- MgAu2Ga2 in P63/mmc, no. 194: DFT-r2SCAN absorption cross section per particle volume (C_abs/V) for a small sphere immersed in water, 400 to 700 nm 15 μm²/μm³, absorption cross section per particle volume (C_abs/V) for a small sphere immersed in water, 700 to 1350 nm 3.4 μm²/μm³
- MnCo in Pm-3m: DFT-r2SCAN absorption cross section per particle volume (C_abs/V) for a small sphere immersed in water, 400 to 700 nm 8.9 μm²/μm³, absorption cross section per particle volume (C_abs/V) for a small sphere immersed in water, 700 to 1350 nm 8.0 μm²/μm³
- In5P3Te3 in Pmm2, no. 25: r2SCAN+rVV10 absorption cross section per particle volume (C_abs/V) for a small sphere immersed in water, 400 to 700 nm 5.6 μm²/μm³, absorption cross section per particle volume (C_abs/V) for a small sphere immersed in water, 700 to 1350 nm 0.85 μm²/μm³
- Ca2AuGa3 in Cm, no. 8: DFT-r2SCAN absorption cross section per particle volume (C_abs/V) for a small sphere immersed in water, 400 to 700 nm 15 μm²/μm³, absorption cross section per particle volume (C_abs/V) for a small sphere immersed in water, 700 to 1350 nm 5.0 μm²/μm³